DFT-r2SCAN run on FeCoP [P4/nmm] finished: EFG tensor eigenvalue Vzz for Fe = -4.89 ×10²¹ V/m², asymmetry parameter of the electric field gradient at Fe = 0.00, EFG tensor eigenvalue Vzz for Co = 1.64 ×10²¹ V/m², asymmetry parameter of the electric field gradient at Co = 0.00, magnitude of the Co quadrupole coupling constant = 16.7 MHz, Co NQR frequency ν_NQR (highest line) = 3.57 MHz
PBE0 run on ordered Hf0.5Zr0.5O2 [Pc], pair made of an Y-for-Zr substitution and a La-for-Zr substitution, long-range-ordered alloy (remark: the host may rearrange around La_Zr–Y_Zr(+2); the host may rearrange around La_Zr–Y_Zr(+1)) finished: double donor level (2+/+) above Ev = 0.83 eV
r2SCAN+U run on LaVF6 [Fm-3m] finished: magnetic moment = 0.25 μB/atom
r2SCAN+rVV10 run on ordered Cd0.5Zn0.5Se [P-4m2] finished: maximum phonon frequency = 232 1/cm, ωLO,max at Γ = 232 1/cm, average phonon frequency = 139 1/cm, Debye temperature θD from the average phonon frequency = 266 K, maximum phonon gap = 0 1/cm, phonon zero-point energy EZP = 25.8 meV/atom
r2SCANh run on thortveitite-type In2Ge2O7 finished: ΔEf = -1.85 eV atom⁻¹
r2SCAN+U run on MnAsO4 [Cc] finished: m(Mn) = 3.38 μB
HSE06+SOC run on Y2Te4O11 [C2/c], electron carriers finished: thermopower at 600 K for a doping level of 1e+18 cm⁻³ = -745 μV/K, thermopower at 600 K for a doping level of 1e+19 cm⁻³ = -547 μV/K, thermopower at 600 K for a doping level of 1e+20 cm⁻³ = -349 μV/K, thermopower at 600 K for a doping level of 1e+21 cm⁻³ = -156 μV/K
r2SCAN+SOC run on Zr4Fe [I4/m] finished: magnetic anisotropy energy density = -0.13 MJ/m³, magnetocrystalline energy = -0.083 meV per magnetic atom
DFT-r2SCAN run on Ta4W3Mo4 [C2/m] finished: average partial charge on tantalum by Bader partitioning = 0.47 e, average partial charge on tungsten by Bader partitioning = -0.41 e, average partial charge on molybdenum by Bader partitioning = -0.16 e
DFT-HSE06 run on ordered W0.5Mo0.5Te0.5S1.5 [P3m1] finished: computed band gap with SOC = 0.00 eV
DFT-r2SCAN run on BaZn2In [R3m] finished: unscreened Drude ħω_p = 4.47 eV, minimum principal-axis bare plasma energy ħω_p,min = 2.80 eV, lowest plasmon energy ħω_pl = 9.56 eV, localized surface plasmon resonance quality factor −ε1/ε2 at 633 nm = 0.65, solar-weighted absorptance of an optically thick sample = 42 %, T_vis of a 10 nm film = 46 %
r2SCAN+rVV10 run on ordered K1.5Li1.5As [R-3m] finished: magnitude of the As quadrupole coupling constant = 18.1 MHz, As NQR frequency ν_NQR (highest line) = 9.04 MHz
DFT-r2SCAN run on MnCu6Al [P-6m2] finished: ΔEf = -0.10 eV atom⁻¹
DFT-r2SCAN run on ScPd2Si [Pnma] finished: 3d orbital population per Sc atom (occupied states) = 1.7, mean energy of the filled scandium 3d states measured from the Fermi level = -2.40 eV, 4d orbital population per Pd atom (occupied states) = 9.3, mean energy of the filled palladium 4d states measured from the Fermi level = -3.87 eV, 3p orbital population per Si atom (occupied states) = 3.1, mean energy of the filled silicon 3p states measured from the Fermi level = -3.88 eV
DFT-PBEsol run on Zr2Cd [I4/mmm] (remark: without LO-TO splitting) finished: ω_max(Γ) = 183 1/cm
DFT-r2SCAN run on CaSc5Ag6 [Immm] finished: real relative permittivity (n² − k²) at 633 nm = -2.8, imaginary part of the dielectric function at 633 nm = 7.2